Calculations on Ru on Ta's site in Ta3N5 (space group Cmcm) (site 8f at 0 0.13 0.56) with DD-RSH-CAM yield a transition level above valence band (0/-1) of 1.16 eV and a transition level below conduction band (0/-1) of 1.20 eV.
With DFT (r2SCAN), we obtain for Ti3Zn (space group I4/mmm) a reflectance (450 nm) of 53 %, a reflectance (550 nm) of 58 %, a reflectance (633 nm) of 60 % and a reflectance (650 nm) of 59 %.
With DFT (r2SCAN), we obtain for GaFeLa3S7 (space group P63) (remark: without LO-TO splitting) a highest zone-center phonon frequency of 378 cm-1.
With r²SCAN+rVV10, we obtain for GaY4PTe2 (space group P2/m) an interband ε2 (3 eV) of 8.4 and an interband ε2 (5 eV) of 9.4.